Computed values

compound, symmetry, functional, result
Hf6Ta, "I4/mmm, tetragonal", mBEEF, conventional cell volume (14 atoms) 291.3 Å³
InGa3Al2N6, Cm, DFT-PBE, conventional cell volume (Z = 2) 288.9 Å³
TiSi2-type titanium digermanide, -, optB88-vdW, conventional cell volume (24 atoms) 388.3 Å³
C9H14O4S, "P-1, triclinic", r2SCAN+rVV10, conventional cell volume 478.2 Å³; number of formula units Z 2
Al3BN4, "R3m, rhombohedral", MACE-MPA-0 (machine-learned potential), "conventional cell volume (hexagonal axes, 24 atoms) 228.1 Å³"
In8Mg, "I4/mmm, tetragonal", DFT (LDA), conventional cell volume 430.0 Å³; number of atoms in the cell 18
hafnium(IV) nitride, "Fd-3m, cubic", DFT-PBEsol, conventional cell volume (56 atoms) 725.2 Å³; volume per atom 12.95 Å³
Ba2RuPbO6, P4/mmm, MACE-MPA-0 (machine-learned potential), conventional cell volume 152.0 Å³; number of formula units Z 1
SnSi3C4, P-43m, LAK, conventional cell volume 94.08 Å³; number of atoms in the cell 8
Fe3PdIr3, "R3, rhombohedral", PET-OMat-S (machine-learned potential), "conventional cell volume (hexagonal axes, 21 atoms) 286.0 Å³"
PbI2, P63/mmc, r2SCAN+rVV10, conventional cell volume 250.6 Å³; number of formula units Z 2; volume per atom 41.76 Å³
trigonal selenium, "P3221, trigonal", PBE+D3(BJ), conventional cell volume (3 atoms) 72.62 Å³
MoNiO3, "C2, monoclinic", r2SCAN+U, conventional cell volume (Z = 4) 217.2 Å³
magnesium hexafluorostannate, "P312, trigonal", r2SCAN+D3(BJ), conventional cell volume (8 atoms) 98.45 Å³
H2P2ZrO6, "P-3, trigonal", r2SCAN+D3(BJ), conventional cell volume (11 atoms) 136.7 Å³
NaCl-type tin monosulfide, -, DFT (LDA), conventional cell volume 184.9 Å³; number of formula units Z 4
FeRhPdCu, F-43m, DFT-r2SCAN, conventional cell volume 211.7 Å³; number of formula units Z 4
Cr2KF6, "Cm, monoclinic", r2SCAN+U, conventional cell volume (Z = 4) 508.7 Å³
AlNdSiGe, "P3m1, trigonal", MACE-MPA-0 (machine-learned potential), conventional cell volume 172.3 Å³; number of atoms in the cell 8
Ni2Co3Si10, "C2/m, monoclinic", PET-OMat-S (machine-learned potential), conventional cell volume (30 atoms) 387.2 Å³
ZnCd2MgS4, "P-42m, tetragonal", DFT (LDA), conventional cell volume 178.2 Å³; number of atoms in the cell 8
rhombohedral LaAlO3, R-3c, MS1, "conventional cell volume (hexagonal axes, 30 atoms) 328.9 Å³"
Ga3CuAs2Se2, "P-4m2, tetragonal", r2SCAN0, conventional cell volume (Z = 1) 176.7 Å³; volume per atom 22.09 Å³
Mg3NF3, "Pm-3m, cubic", DFT-r2SCAN, conventional cell volume 74.41 Å³; number of atoms in the cell 7